Calculated properties

Calculations on LaRhSn (P6̄2m, hexagonal) with r²SCAN yield a reflectance at 450 nm of 49 %, a reflectance at 550 nm of 52 %, a reflectance at 633 nm of 49 % and a reflectance at 650 nm of 48 %.
With r²SCAN, we obtain for Al₄O₁₂Si₃ (C2/m, monoclinic) (temperature: 300) a r2SCAN BTE lattice thermal conductivity along c at 300 K of 20.31 W/m-K.
Calculations on Mn₄O₉Ta₂ (P3̄c1, trigonal) with r2SCAN+U shifted to the HSE06 gap yield a refractive index at 589 nm (E ⊥ c) of 2.15 and a refractive index along the c axis at 589 nm of 2.07.
With r2SCAN+rVV10, we obtain for the (13-1) surface of Ag2GeTe3 (Cc) (remark: may be polar) a surface energy of 0.43 J/m2.
With HSE, we obtain for Br₄CdPb (P2/c, monoclinic) a computed energy band gap of 3.93 eV.
With LDA, we obtain for O₈PbSi₃ (P2/m, monoclinic) a mean atomic volume of 9.1 Å³/atom.
Calculations on AuPS₂ (Pm, monoclinic) (for T = 300 K) with r2SCAN+rVV10 yield a third-order force as a percentage of the second-order force for classical thermal displacements of 17, a four-phonon percentage of the total scattering rate of heat-carrying phonons of 16 and a percentage of κ_lat carried by phonon coherences of 0.00.
With r2SCAN+rVV10 with HSE06 band edges, we obtain for a Br(Se) center in In₂Se₄Te (I4/m, tetragonal) a (−1/+1) CTL above the VBM of 1.40 eV and a (−1/+1) CTL below the CBM of 0.66 eV.
Calculations on a V(Sr) center in S₃Sr (Aea2, orthorhombic) (growth conditions most conducive to defect formation) with r2SCAN+rVV10 with HSE06 band edges (remark: further charges may be stable) yield an energy of defect formation with the Fermi level at the gap centre of 0.25 eV.
Calculations on Au₄NiY (F4̄3m, cubic) (in the YPdAu₄ lattice) with PBEsol+DMFT yield a largest local d moment surviving at long times in the paramagnet of 0.696 Bohr magnetons and a largest instantaneous d-shell moment m_inst of 1.014 Bohr magnetons.
Calculations on CsHgTe (Immm, orthorhombic) with r2SCAN+rVV10 yield a B0 of 18 GPa.
Calculations on C14H10MnN6O4 (Cc) with r2SCAN+rVV10 yield a number of electrons in occupied 3d states per Mn atom of 5.2, a normalized first moment of the occupied Mn 3d projected density of states about the VBM of -1.79 eV, a number of electrons in occupied 2p states per C atom of 2.4, a normalized first moment of the occupied C 2p projected density of states about the VBM of -5.81 eV, a number of electrons in occupied 2p states per O atom of 4.7 and a normalized first moment of the occupied O 2p projected density of states about the VBM of -5.17 eV.
Calculations on CuK₂N₆O₁₂Pb (Fmmm, orthorhombic) with r²SCAN yield a hole eff. mass (c direction) of 0.58 m₀, a hole effective mass along [010] of 3.7 m₀ and a hole effective mass along the a axis of 6.4 m₀.
With r2SCAN with hybrid band edges, we obtain for amorphous Al₀.₆Si₀.₄O₁.₂₄N₀.₃₁ deposited on GaN (remark: a learned potential made the glass; this method failed a lab check: barrier for electrons) a conduction-edge offset (Al₀.₆Si₀.₄O₁.₂₄N₀.₃₁ relative to GaN) of 2.971 eV.
With r2SCAN+rVV10, we obtain for CaLa₂O₂ (I4/mmm, tetragonal) a heat of formation of -2.44 eV per atom.
With GW (G0W0@HSE06), we obtain for Ga2BP3 (P3m1) (+2.4% uniaxial strain along [0001]) (remark: doubtful: the k-points may have missed a band edge, or a crossing of bands) a computed energy band gap of 1.75 eV.